Calculated properties

Q: What does r²SCAN with HSE06 band edges give for a substitutional Na impurity at the Ba site in barium carbonate [Pmmn] (remark: further charges may be stable)?
A: The zero-phonon line (ZPL) for electron capture at q = 0 is 5.27 eV, the Franck-Condon shift dFC for capture of an electron by a center of charge 0 is 1.36 eV, the mean phonon energy Eph for capture of an electron by the 0 charge state is 70 meV, the configuration-coordinate crossing-point barrier for electron capture by the 0 charge state is 2.81 eV, the luminescence band maximum for radiative capture of an electron by the defect with charge 0 is 3.91 eV and the PL FWHM (300 K, electron capture, initial charge 0) is 0.78 eV.

Task: estimate the r²SCAN with HSE06 band edges result for a substitutional N impurity at the O site in scheelite-type lutetium orthovanadate [I4₁/a] (remark: further charges may be stable).
Answer: zero-phonon line (ZPL) for electron capture at q = 0 2.09 eV

Task: estimate the r²SCAN with HSE06 band edges result for a N vacancy defect in calcium thiocyanate [C2/c].
Answer: zero-phonon line (ZPL) for electron capture at q = +1 2.54 eV, mean phonon energy Eph for capture of an electron by the +1 charge state 81 meV and PL FWHM (300 K, electron capture, initial charge +1) 0.67 eV

Q: What does r²SCAN with HSE06 band edges give for a substitutional Mg impurity at the Pr site in Pr₂MoB₂O₉ [P1̄] (Wyckoff 2i, at 0.13 0.42 0.31 in direct coordinates)?
A: The zero-phonon line (ZPL) for electron capture at q = 0 is 3.78 eV, the Franck-Condon shift dFC for capture of an electron by a center of charge 0 is 1.25 eV, the mean phonon energy Eph for capture of an electron by the 0 charge state is 81 meV, the lower-bound Huang-Rhys factor for capture of an electron by the defect with charge 0 is 15.5, the configuration-coordinate crossing-point barrier for electron capture by the 0 charge state is 1.27 eV and the luminescence band maximum for radiative capture of an electron by the defect with charge 0 is 2.53 eV.

Q: What does HSE give for a substitutional S impurity at the F site in rhombohedral aluminum fluoride (remark: further charges may be stable)?
A: The ZPL for capture of a valence-band hole (initial charge state -1) is 6.41 eV, the dFC (hole capture, initial charge state -1) is 1.52 eV, the mean phonon energy ħω for hole capture at q = -1 is 71 meV, the lower-bound Huang-Rhys factor for capture of a hole by the defect with charge -1 is 21.5, the crossing-point barrier for nonradiative multiphonon hole capture by the center in charge state -1 is 3.94 eV and the Eem (radiative h⁺ capture, initial charge -1) is 4.89 eV.

Task: estimate the r²SCAN with HSE06 band edges result for a substitutional Si impurity at the Sb site in Sr₃Al₃Ge₂SbO₁₄ [P321] (remark: further charges may be stable).
Answer: zero-phonon line (ZPL) for electron capture at q = 0 3.20 eV, Franck-Condon shift dFC for capture of an electron by a center of charge 0 1.39 eV, mean phonon energy Eph for capture of an electron by the 0 charge state 72 meV, lower-bound Huang-Rhys factor for capture of an electron by the defect with charge 0 19.1, configuration-coordinate crossing-point barrier for electron capture by the 0 charge state 0.60 eV and luminescence band maximum for radiative capture of an electron by the defect with charge 0 1.82 eV

Task: estimate the r²SCAN with HSE06 band edges result for an O vacancy defect in double perovskite strontium magnesium molybdate [I4/m] (atomic position 4e: 0, 0, 0.26) (remark: further charges may be stable).
Answer: ZPL for capture of a valence-band hole (initial charge state +1) 2.61 eV, dFC (hole capture, initial charge state +1) 0.87 eV, mean phonon energy ħω for hole capture at q = +1 79 meV, lower-bound Huang-Rhys factor for capture of a hole by the defect with charge +1 10.9, crossing-point barrier for nonradiative multiphonon hole capture by the center in charge state +1 0.88 eV and Eem (radiative h⁺ capture, initial charge +1) 1.75 eV

Q: What does r²SCAN with HSE06 band edges give for N on O's site in HfSiO4 [I41/amd]?
A: The zero-phonon line (ZPL) for electron capture at q = 0 is 4.64 eV, the Franck-Condon shift dFC for capture of an electron by a center of charge 0 is 1.13 eV, the mean phonon energy Eph for capture of an electron by the 0 charge state is 70 meV, the lower-bound Huang-Rhys factor for capture of an electron by the defect with charge 0 is 16.2, the configuration-coordinate crossing-point barrier for electron capture by the 0 charge state is 2.70 eV and the luminescence band maximum for radiative capture of an electron by the defect with charge 0 is 3.50 eV.

Task: estimate the r²SCAN+rVV10 with HSE06 band edges result for interstitial H in TaI₂Cl₂ [Immm] (remark: further charges may be stable).
Answer: ZPL for capture of a valence-band hole (initial charge state 0) 1.14 eV, dFC (hole capture, initial charge state 0) 0.28 eV, Eem (radiative h⁺ capture, initial charge 0) 0.87 eV and free-to-bound emission linewidth at 300 K (hole capture in charge state 0) 0.29 eV

Q: What does r²SCAN with HSE06 band edges give for an Al vacancy defect in ordered In₀.₂₅Al₀.₇₅N [Cm] (2a (0.75, 0, 0.09)) (remark: further charges may be stable)?
A: The zero-phonon line (ZPL) for electron capture at q = 0 is 2.17 eV, the Franck-Condon shift dFC for capture of an electron by a center of charge 0 is 0.53 eV, the mean phonon energy Eph for capture of an electron by the 0 charge state is 60 meV, the lower-bound Huang-Rhys factor for capture of an electron by the defect with charge 0 is 8.7, the configuration-coordinate crossing-point barrier for electron capture by the 0 charge state is 1.29 eV and the luminescence band maximum for radiative capture of an electron by the defect with charge 0 is 1.65 eV.

Q: What does r²SCAN with HSE06 band edges give for a substitutional F impurity at the O site in orthorhombic barium germanate (4a (0.24, 0.1, 0.59))?
A: The ZPL for capture of a valence-band hole (initial charge state -1) is 3.27 eV, the dFC (hole capture, initial charge state -1) is 1.52 eV, the mean phonon energy ħω for hole capture at q = -1 is 45 meV, the lower-bound Huang-Rhys factor for capture of a hole by the defect with charge -1 is 33.5, the crossing-point barrier for nonradiative multiphonon hole capture by the center in charge state -1 is 0.51 eV and the Eem (radiative h⁺ capture, initial charge -1) is 1.76 eV.

Q: What does r²SCAN with HSE06 band edges give for an O vacancy defect in α-magnesium orthogermanate (Wyckoff position 8d at (0.16, 0.52, 0.27)) (remark: further charges may be stable)?
A: The zero-phonon line (ZPL) for electron capture at q = +2 is 2.91 eV, the Franck-Condon shift dFC for capture of an electron by a center of charge +2 is 2.24 eV, the mean phonon energy Eph for capture of an electron by the +2 charge state is 14 meV, the lower-bound Huang-Rhys factor for capture of an electron by the defect with charge +2 is 154.8 and the configuration-coordinate crossing-point barrier for electron capture by the +2 charge state is 0.05 eV.

Task: estimate the r²SCAN with HSE06 band edges result for an Y interstitial in hexagonal yttrium oxide [P3̄m1].
Answer: ZPL for capture of a valence-band hole (initial charge state +2) 4.32 eV, dFC (hole capture, initial charge state +2) 0.84 eV, Eem (radiative h⁺ capture, initial charge +2) 3.48 eV and free-to-bound emission linewidth at 300 K (hole capture in charge state +2) 0.59 eV

Task: estimate the r²SCAN+rVV10 with HSE06 band edges result for a Mg vacancy defect in ordered Mg₀.₇₅Cd₀.₂₅Te [P4̄3m] (remark: further charges may be stable).
Answer: zero-phonon line (ZPL) for electron capture at q = -1 1.41 eV, Franck-Condon shift dFC for capture of an electron by a center of charge -1 0.46 eV, mean phonon energy Eph for capture of an electron by the -1 charge state 20 meV, lower-bound Huang-Rhys factor for capture of an electron by the defect with charge -1 23.1, configuration-coordinate crossing-point barrier for electron capture by the -1 charge state 0.49 eV and luminescence band maximum for radiative capture of an electron by the defect with charge -1 0.95 eV

Q: What does r²SCAN with HSE06 band edges give for a S interstitial in LaInS₃ [Pnma]?
A: The zero-phonon line (ZPL) for electron capture at q = +2 is 1.02 eV and the configuration-coordinate crossing-point barrier for electron capture by the +2 charge state is 0.00 eV.

Task: estimate the r²SCAN with HSE06 band edges result for a Ca-on-Tm antisite in LiCaTmF₆ [P4₂nm] (remark: further charges may be stable).
Answer: zero-phonon line (ZPL) for electron capture at q = 0 6.28 eV, Franck-Condon shift dFC for capture of an electron by a center of charge 0 2.05 eV, mean phonon energy Eph for capture of an electron by the 0 charge state 41 meV, lower-bound Huang-Rhys factor for capture of an electron by the defect with charge 0 49.5, configuration-coordinate crossing-point barrier for electron capture by the 0 charge state 2.19 eV and luminescence band maximum for radiative capture of an electron by the defect with charge 0 4.24 eV

Q: What does DD-RSH-CAM give for an O vacancy defect in rutile titanium dioxide [P4₂/mnm] (remark: further charges may be stable)?
A: The ZPL for capture of a valence-band hole (initial charge state +1) is 3.28 eV, the dFC (hole capture, initial charge state +1) is 1.03 eV, the mean phonon energy ħω for hole capture at q = +1 is 83 meV, the lower-bound Huang-Rhys factor for capture of a hole by the defect with charge +1 is 12.4 and the Eem (radiative h⁺ capture, initial charge +1) is 2.25 eV.

Task: estimate the r²SCAN+rVV10 with HSE06 band edges result for Rb on Ac's site in Rb3Ac2BiS6 [C2/m] (remark: further charges may be stable).
Answer: zero-phonon line (ZPL) for electron capture at q = -1 2.93 eV, Franck-Condon shift dFC for capture of an electron by a center of charge -1 0.71 eV, mean phonon energy Eph for capture of an electron by the -1 charge state 19 meV, lower-bound Huang-Rhys factor for capture of an electron by the defect with charge -1 38.0, configuration-coordinate crossing-point barrier for electron capture by the -1 charge state 1.75 eV and luminescence band maximum for radiative capture of an electron by the defect with charge -1 2.22 eV

Q: What does r²SCAN with HSE06 band edges give for Na vacancy in NaPbB5O9 [P21/c] (remark: further charges may be stable)?
A: The zero-phonon line (ZPL) for electron capture at q = 0 is 4.33 eV, the Franck-Condon shift dFC for capture of an electron by a center of charge 0 is 1.43 eV, the mean phonon energy Eph for capture of an electron by the 0 charge state is 110 meV, the configuration-coordinate crossing-point barrier for electron capture by the 0 charge state is 1.48 eV, the luminescence band maximum for radiative capture of an electron by the defect with charge 0 is 2.90 eV and the PL FWHM (300 K, electron capture, initial charge 0) is 0.94 eV.

Q: What does r²SCAN+rVV10 with HSE06 band edges give for a substitutional Ni impurity at the Cd site in Ag₂CdSiTeSe₃ [Cm]?
A: The ZPL for capture of a valence-band hole (initial charge state -1) is 0.81 eV, the dFC (hole capture, initial charge state -1) is 0.12 eV, the Eem (radiative h⁺ capture, initial charge -1) is 0.69 eV and the free-to-bound emission linewidth at 300 K (hole capture in charge state -1) is 0.19 eV.

Q: What does r²SCAN with HSE06 band edges give for a Si-on-Mg antisite in forsterite (magnesium orthosilicate) [Pnma] (4c (0.22, 0.25, 0.49)) (remark: further charges may be stable)?
A: The ZPL for capture of a valence-band hole (initial charge state 0) is 4.78 eV, the dFC (hole capture, initial charge state 0) is 1.94 eV, the mean phonon energy ħω for hole capture at q = 0 is 66 meV, the lower-bound Huang-Rhys factor for capture of a hole by the defect with charge 0 is 29.3, the crossing-point barrier for nonradiative multiphonon hole capture by the center in charge state 0 is 1.04 eV and the Eem (radiative h⁺ capture, initial charge 0) is 2.84 eV.

Q: What does r²SCAN+rVV10 with HSE06 band edges give for a substitutional Cr impurity at the Mg site in Er₂MgSe₄ [Fd3̄m]?
A: The zero-phonon line (ZPL) for electron capture at q = +1 is 1.47 eV, the Franck-Condon shift dFC for capture of an electron by a center of charge +1 is 0.39 eV, the mean phonon energy Eph for capture of an electron by the +1 charge state is 23 meV, the lower-bound Huang-Rhys factor for capture of an electron by the defect with charge +1 is 17.0, the configuration-coordinate crossing-point barrier for electron capture by the +1 charge state is 0.73 eV and the luminescence band maximum for radiative capture of an electron by the defect with charge +1 is 1.07 eV.

Q: What does r²SCAN+rVV10 with HSE06 band edges give for a substitutional F impurity at the O site in benzene chromium tricarbonyl [P2₁/m] (Wyckoff 4f, x = 0.43, y = 0.06, z = 0.28)?
A: The zero-phonon line (ZPL) for electron capture at q = +1 is 2.63 eV, the Franck-Condon shift dFC for capture of an electron by a center of charge +1 is 1.02 eV, the mean phonon energy Eph for capture of an electron by the +1 charge state is 85 meV, the luminescence band maximum for radiative capture of an electron by the defect with charge +1 is 1.61 eV and the PL FWHM (300 K, electron capture, initial charge +1) is 0.72 eV.

Task: estimate the r²SCAN with HSE06 band edges result for Al on Si's site in Ag10Si4O13 [P-1] (site 2i at 0.22 0.58 0.75) (remark: further charges may be stable).
Answer: zero-phonon line (ZPL) for electron capture at q = 0 0.94 eV, Franck-Condon shift dFC for capture of an electron by a center of charge 0 0.54 eV, mean phonon energy Eph for capture of an electron by the 0 charge state 51 meV and configuration-coordinate crossing-point barrier for electron capture by the 0 charge state 0.07 eV

Q: What does r²SCAN with HSE06 band edges give for a substitutional C impurity at the N site in ordered Ga₀.₅Al₀.₅N [P3m1] (Wyckoff site 1b, x = 1/3, y = 2/3, z = 0.87)?
A: The zero-phonon line (ZPL) for electron capture at q = 0 is 2.79 eV, the Franck-Condon shift dFC for capture of an electron by a center of charge 0 is 0.52 eV, the mean phonon energy Eph for capture of an electron by the 0 charge state is 68 meV, the lower-bound Huang-Rhys factor for capture of an electron by the defect with charge 0 is 7.7 and the luminescence band maximum for radiative capture of an electron by the defect with charge 0 is 2.27 eV.

Q: What does r²SCAN with HSE06 band edges give for a substitutional N impurity at the O site in Fr₃Lu(PO₄)₂ [P3̄m1] (Wyckoff 6i, at 0.19 0.81 0.64 in direct coordinates)?
A: The zero-phonon line (ZPL) for electron capture at q = 0 is 3.31 eV, the Franck-Condon shift dFC for capture of an electron by a center of charge 0 is 1.32 eV, the mean phonon energy Eph for capture of an electron by the 0 charge state is 70 meV, the luminescence band maximum for radiative capture of an electron by the defect with charge 0 is 1.99 eV and the PL FWHM (300 K, electron capture, initial charge 0) is 0.77 eV.

Q: What does r²SCAN with HSE06 band edges give for a substitutional O impurity at the Sb site in Pa₃Rh₃Sb₄ [I4̄3d]?
A: The ZPL for capture of a valence-band hole (initial charge state -2) is 0.54 eV, the dFC (hole capture, initial charge state -2) is 0.07 eV, the Eem (radiative h⁺ capture, initial charge -2) is 0.47 eV and the free-to-bound emission linewidth at 300 K (hole capture in charge state -2) is 0.14 eV.

Task: estimate the r²SCAN with HSE06 band edges result for a Sr vacancy defect in Sr₂(CN₂)Cl₂ [C2/m].
Answer: zero-phonon line (ZPL) for electron capture at q = -1 3.33 eV, Franck-Condon shift dFC for capture of an electron by a center of charge -1 0.93 eV, mean phonon energy Eph for capture of an electron by the -1 charge state 57 meV, lower-bound Huang-Rhys factor for capture of an electron by the defect with charge -1 16.3, configuration-coordinate crossing-point barrier for electron capture by the -1 charge state 1.56 eV and luminescence band maximum for radiative capture of an electron by the defect with charge -1 2.41 eV

Task: estimate the r²SCAN+rVV10 with HSE06 band edges result for a Ga-on-Te antisite in chalcopyrite copper gallium telluride.
Answer: ZPL for capture of a valence-band hole (initial charge state -2) 1.19 eV, dFC (hole capture, initial charge state -2) 0.11 eV, mean phonon energy ħω for hole capture at q = -2 16 meV and Eem (radiative h⁺ capture, initial charge -2) 1.09 eV

Task: estimate the r²SCAN+rVV10 with HSE06 band edges result for a substitutional La impurity at the Hg site in CsLiHgS₂ [Cmme].
Answer: ZPL for capture of a valence-band hole (initial charge state -1) 1.99 eV, dFC (hole capture, initial charge state -1) 0.69 eV, mean phonon energy ħω for hole capture at q = -1 22 meV, crossing-point barrier for nonradiative multiphonon hole capture by the center in charge state -1 0.61 eV, Eem (radiative h⁺ capture, initial charge -1) 1.30 eV and free-to-bound emission linewidth at 300 K (hole capture in charge state -1) 0.46 eV

Q: What does r²SCAN+rVV10 with HSE06 band edges give for a substitutional F impurity at the O site in palladium selenite [P2₁/m] (Wyckoff 4f, x = 0.3, y = 0.54, z = 0.29)?
A: The zero-phonon line (ZPL) for electron capture at q = 0 is 1.50 eV, the Franck-Condon shift dFC for capture of an electron by a center of charge 0 is 1.14 eV, the mean phonon energy Eph for capture of an electron by the 0 charge state is 19 meV, the lower-bound Huang-Rhys factor for capture of an electron by the defect with charge 0 is 59.0 and the configuration-coordinate crossing-point barrier for electron capture by the 0 charge state is 0.03 eV.

Q: What does r²SCAN+rVV10 with HSE06 band edges give for a Si-on-Se antisite in olivine-type Ca₂SiSe₄ (Wyckoff position 8d at (0.17, 0.54, 0.26)) (remark: further charges may be stable)?
A: The zero-phonon line (ZPL) for electron capture at q = +1 is 2.13 eV and the configuration-coordinate crossing-point barrier for electron capture by the +1 charge state is 0.02 eV.